formula  symmetry  theory  cell volume (20 atoms) [Å³]
Al₅AsN₂P₂  I4̄m2  PET-MAD-S 1.6 (machine-learned potential)  321.4